Q: What does r²SCAN give for a random alloy of Zn0.875Ru0.125O [P63mc]?
A: The ρ is 6.03 g cm⁻³.

Q: What does r2SCAN+rVV10 give for glassy Ge–As–Se (32 at.% Ge, 33 at.% As and 35 at.% Se) (remark: a learned potential made the glass)?
A: The mass density is 4.71 g cm⁻³.

Q: What does r²SCAN give for Pd3Co [I4/mmm]?
A: The ρ is 11.1 g cm⁻³.

Task: estimate the r²SCAN result for Fe6MgY12 [Im-3].
Answer: ρ 4.90 g cm⁻³